Task: estimate the HSE06 result for Si2BAs (I-42d).
Answer: calculated smallest valence-to-conduction band separation at the same k-point 0.63 eV and calculated band gap with SOC 0.58 eV

Q: What does HSE06 give for InVO4 (Cmcm)?
A: The calculated smallest valence-to-conduction band separation at the same k-point is 4.70 eV.

Q: What does HSE06 give for CsNbSeS₂ (P-1)?
A: The calculated smallest valence-to-conduction band separation at the same k-point is 0.80 eV.

Task: estimate the HSE06 result for W₁₀O₃N₁₅ (Cm).
Answer: calculated smallest valence-to-conduction band separation at the same k-point 0.99 eV and energy above the lowest-energy combination of other phases 57 meV/atom

Task: estimate the HSE06 result for Sr₂AgCuF₈ (P-1).
Answer: calculated smallest valence-to-conduction band separation at the same k-point 3.63 eV

Q: What does B3LYP give for Na₂O₂ (P-62m)?
A: The calculated smallest valence-to-conduction band separation at the same k-point is 4.60 eV.

Q: What does HSE06 give for glaserite-type K₃TmV₂O₈ (remark: 4f levels left out)?
A: The calculated smallest valence-to-conduction band separation at the same k-point is 5.09 eV.

Task: estimate the r2SCAN+U+rVV10 result for C4H14N2O10S2V (P-1).
Answer: calculated smallest valence-to-conduction band separation at the same k-point 2.71 eV

Task: estimate the HSE06 result for C₂₀H₁₂FeN₈Pd (P-1).
Answer: calculated smallest valence-to-conduction band separation at the same k-point 2.88 eV and calculated band gap with SOC 2.87 eV

Q: What does HSE06 give for LaVO3 (P21/c)?
A: The calculated smallest valence-to-conduction band separation at the same k-point is 2.67 eV.

Q: What does HSE06 give for CsFe(CN)3 (Fm-3m)?
A: The calculated smallest valence-to-conduction band separation at the same k-point is 5.10 eV and the calculated band gap with SOC is 5.06 eV.

Q: What does r2SCAN give for Ag₂HfSiO₅ (Pna2₁)?
A: The calculated smallest valence-to-conduction band separation at the same k-point is 1.80 eV.

Task: estimate the r2SCAN result for CsRuP2O7 (C2).
Answer: calculated smallest valence-to-conduction band separation at the same k-point 0.86 eV

Task: estimate the HSE06 result for NaAgSrBr4 (Imma).
Answer: calculated smallest valence-to-conduction band separation at the same k-point 4.20 eV and calculated band gap with SOC 4.14 eV

Task: estimate the HSE06 result for C₃₀H₄₀N₂O₂S₄ (P-1).
Answer: calculated smallest valence-to-conduction band separation at the same k-point 1.58 eV and calculated band gap with SOC 1.58 eV

Task: estimate the HSE06 result for LiMgZnBeScSe5 (Pm).
Answer: calculated smallest valence-to-conduction band separation at the same k-point 2.19 eV

Task: estimate the HSEsol result for PbCuAsO₄ (P-1).
Answer: calculated smallest valence-to-conduction band separation at the same k-point 3.44 eV, calculated band gap with SOC 3.17 eV, volumetric mass density 6.30 g/cm^3 and energy above the lowest-energy combination of other phases -3 meV/atom

Q: What does HSE06 give for Y₃O₄Cl (Cmcm)?
A: The calculated smallest valence-to-conduction band separation at the same k-point is 5.70 eV and the calculated band gap with SOC is 5.70 eV.

Q: What does r2SCAN give for Li2CoAgH6 (P-3m1)?
A: The calculated smallest valence-to-conduction band separation at the same k-point is 2.22 eV.

Task: estimate the r2SCAN+rVV10 result for Si3As2S3 (P-1).
Answer: calculated smallest valence-to-conduction band separation at the same k-point 2.06 eV

Task: estimate the HSE06 result for Ra₂OIF (C2/m).
Answer: calculated smallest valence-to-conduction band separation at the same k-point 3.97 eV, calculated band gap with SOC 3.70 eV and calculated lowest direct bandgap including spin-orbit interaction 3.91 eV

Q: What does HSE06 give for Na₂MgCoF₇ (Imma)?
A: The calculated smallest valence-to-conduction band separation at the same k-point is 4.33 eV.

Task: estimate the HSE06 result for MgCrVS₄ (Imma).
Answer: calculated smallest valence-to-conduction band separation at the same k-point 1.74 eV

Task: estimate the HSE06 result for C₈H₉N₅O₂S (P-1).
Answer: calculated smallest valence-to-conduction band separation at the same k-point 4.69 eV and calculated band gap with SOC 4.68 eV